First-principles data

[PET-OMAD-S (machine-learned potential)] orthorhombic BaAlCuS3 in Cmcm, #63: V/N = 19.5 Å³/atom
[DFT (r2SCAN)] orthorhombic Ca2NiIrN2 in Pmmm, #47, Mössbauer hyperfine parameters of 193Ir: isomeric shift of iridium referred to Ir metal = 1.72 mm/s
[hybrid DFT (HSE06)] triclinic C10H11N3O4 in P-1, #2: calculated electronic band gap = 3.91 eV
[r2SCAN+rVV10] Cs4MgCl6 in R-3c: main component Vzz of the EFG tensor at Mg = -0.01 ×10²¹ V/m², η of the EFG at Mg = 0.00, Mg quadrupolar coupling constant CQ (absolute value) = 0.047 MHz, highest NQR transition frequency for Mg = 0.014 MHz, main component Vzz of the EFG tensor at Cl = 4.63 ×10²¹ V/m², η of the EFG at Cl = 0.19
[DFT (r2SCAN)] tetragonal CaTa2Ir2 in I4/mmm, #139, (001) face (remark: on (001), next to Ir): Ea(CH4* dissociation, r2SCAN) = 1.02 eV, CH4 dissociation barrier starting from the gas-phase molecule at the r2SCAN level = 0.861 eV, CH4 dissociation TS energy (r2SCAN) = 0.86 eV
[PET-OMat-S (machine-learned potential)] rhombohedral Zr4VB3N2 in R-3m, #166: lowest zone-centre optic mode frequency (negative when imaginary) = 106.2 1/cm
[TPSS] tetragonal NaBZrO4 in I-4, #82: calculated electronic band gap = 4.67 eV
[r2SCAN+rVV10 with HSE06 band edges] I23 Bi12SiO20(110) on I4/mcm BaTe2(112): valence band offset ΔEv (positive if lower in BaTe2) = -2.62 eV
[r2SCAN+rVV10] Pm-3m Sr3SnO(110) on P-6m2 NbN(10-10): work of interfacial separation = 1.34 J m⁻², d_min (film–substrate) = 2.67 angstrom, contact potential difference Φ(Sr3SnO) − Φ(NbN) = -3.71 eV
[r2SCAN+rVV10] monoclinic MnGa15Bi8P8 in C2, #5: crystallographic density Dx = 6.26 g/cm³, E_compound − E_competing phases = 99 meV/atom, cohesive energy Ec = 3.23 eV per atom, Fermi-level density of states = 0.11 per eV per atom
[DFT (r2SCAN)] CuPtWO6 in Pc: elastic modulus c44 = 86.4 GPa, elastic modulus c55 = 84.8 GPa, elastic modulus c66 = 110 GPa, elastic modulus c15 = -5.2 GPa, elastic modulus c25 = -4.9 GPa, elastic modulus c35 = -12.3 GPa
[r2SCAN+rVV10 with HSE06 band edges] MnO2(100) on top of Pb2O3(10-1): valence band offset ΔEv (positive if lower in Pb2O3) = -0.43 eV, conduction band offset ΔEc (positive if lower in Pb2O3) = -0.64 eV
[DFT (r2SCAN)] AgPtPuO6 in P-31c: main component Vzz of the EFG tensor at Ag = -3.16 ×10²¹ V/m², η of the EFG at Ag = 0.02, main component Vzz of the EFG tensor at O = 9.58 ×10²¹ V/m², η of the EFG at O = 0.93, O quadrupolar coupling constant CQ (absolute value) = 5.93 MHz, highest NQR transition frequency for O = 1.58 MHz
[r2SCAN+SOC] Ga3AlPAs3 in P3m1: V/N = 22.1 Å³/atom
[DFT (r2SCAN)] cubic La4O in Pm-3m, #221, -0.8% biaxial strain in the (110) plane: V/N = 27.8 Å³/atom
[r2SCAN+U] elpasolite Rb2KCrF6: occupation n_4p per Rb atom = 6.0, centre of gravity of the occupied Rb 4p states with respect to the top of the valence band = -9.42 eV, occupation n_3p per K atom = 6.0, centre of gravity of the occupied K 3p states with respect to the top of the valence band = -11.41 eV, occupation n_3d per Cr atom = 3.9, centre of gravity of the occupied Cr 3d states with respect to the top of the valence band = -1.99 eV
[DFT (r2SCAN)] ThMnCo4 in P-6m2, (11-21) surface: vacuum work function = 3.76 eV
[BEEF-vdW] rhombohedral TiTaCo3Cu in R3m, #160, point defect Zr_Ti, 1 in 4: mean density of states in a window of roughly ±0.4 eV centred on EF = 1.338 states/eV per atom
[a dielectric-dependent hybrid+SOC] SrSn0.25Ti0.75O3–NaTaO3 heterointerface, strained to SrTiO3 (001): valence band offset ΔEv (positive if lower in NaTaO3) = 0.384 eV, calculated bandgap of SrSn0.25Ti0.75O3 = 3.813 eV, calculated bandgap of NaTaO3 = 4.452 eV
[r2SCAN+rVV10 with HSE06 band edges] VN(100) on top of PbClF(001) (remark: this method failed a lab check: a barrier's change between two metals on one substrate): ΦBn = 0.205 eV, ΦBp = 4.08 eV
[hybrid DFT (HSE06)] ZrO2 glass, point defect Ce_Zr, mean over sites (remark: this method missed its lab check; a learned potential made the glass; only 2 of 6 sites gave a value): unrelaxed charge transition level from E_VBM, +1 → 0 in the +1 geometry = 2.26 eV, vertical charge transition level below the CBM, charge +1 to 0 = 2.93 eV
[r2SCAN+rVV10] C28H16Cd2N4O8 in P-1: Pugh ratio (K/G) = 2.72, longitudinal speed of sound = 4.37 km s⁻¹, transverse sound velocity = 2.17 km s⁻¹, average sound velocity = 2.44 km s⁻¹, Debye temperature θD = 334 K, κL,min = 1.0 W/m·K
[DFT (r2SCAN)] Y3IrAl3GeSi in P-6: real relative permittivity (n² − k²) at 633 nm = 12, imaginary dielectric function ε2(633 nm) = 20
[DFT (PBEsol)] CuPt-ordered GaP0.5As0.5 in R3m, #160: calculated electronic band gap = 0.95 eV [measured: GaP0.5As0.5 (alloy, F-43m): band gap 2.05 eV]